First-principles data

Crystal & Space group & Functional & Result \\
\hline
monoclinic Al1 In3 N2 Sb2 & Cm & PET-OMAD-S (machine-learned potential) & cell volume 345.5 Å³; number of atoms in the cell 16 \\
trigonal Mg2 S1 Te1 & P3m1 & PBEsol & cell volume 109.9 Å³; number of formula units Z 1; volume per atom 27.48 Å³ \\